DFT results

With PBEsol+DMFT, we obtain for titanium ditelluride (TiTe2) in #166 an electronic heat capacity coefficient γ of 4.026 mJ/(mol K²).
Calculations on InZnPtNi in #216 with r²SCAN yield an energy above hull of 125 meV/atom, a cohesive energy of 3.88 eV/atom, a states at Fermi level of 0.46 per eV per atom, an unenhanced Sommerfeld coefficient of 4.36 mJ/(mol K²), a density of 12.13 g/cm³ and a formation energy with spin-orbit coupling of -0.314 eV/atom.
Calculations on C15 Zn2Zr in #227 with r²SCAN, harmonic, at constant volume yield a harmonic heat capacity at 298 K by r2SCAN of 71.4 J/(mol K).
With r²SCAN, we obtain for InPd4Mg in #65 an energy above hull of 70 meV/atom, a cohesive energy of 3.95 eV/atom, a states at Fermi level of 0.34 per eV per atom, an unenhanced Sommerfeld coefficient of 4.86 mJ/(mol K²) and a density of 9.82 g/cm³.
With r²SCAN, we obtain for PdAs in Pnma an energy above hull of 65 meV/atom, a cohesive energy of 3.78 eV/atom, a states at Fermi level of 0.45 per eV per atom, an unenhanced Sommerfeld coefficient of 2.10 mJ/(mol K²) and a density of 8.70 g/cm³.
Calculations on KNbSi3O9 in P-6c2 with a learned potential, harmonic, at constant volume, on a structure that the potential relaxed and DFT didn't yield a harmonic heat capacity at 298 K by a learned potential of 227 J/(mol K).
With PBEsol+DMFT, we obtain for V3Te4Se2 in #156 an electronic heat capacity coefficient γ of 64.782 mJ/(mol K²).
With PBEsol+DMFT, we obtain for Ta2ZrTiSi2 in #107 an electronic heat capacity coefficient γ of 7.458 mJ/(mol K²).
With PBEsol+DMFT, we obtain for the (001) face of vanadium tetraphosphide (VP4) in #15 (8.1 Å film) an electronic heat capacity coefficient γ of 15.135 mJ/(mol K²).
Calculations on AgPtB in #166 with r²SCAN yield an energy above hull of 31 meV/atom, a cohesive energy of 5.03 eV/atom, a states at Fermi level of 0.11 per eV per atom, an unenhanced Sommerfeld coefficient of 0.78 mJ/(mol K²), a density of 12.55 g/cm³ and a formation energy with spin-orbit coupling of -0.098 eV/atom.
With PBEsol+DMFT, we obtain for NbRuSrBaO6 in #216 (1 + 1 superlattice) an electronic heat capacity coefficient γ of 46.21 mJ/(mol K²).
Calculations on AlCdAgTe3 in #8 with r²SCAN+rVV10, harmonic, at constant volume yield a harmonic heat capacity at 298 K by r2SCAN of 142.8 J/(mol K).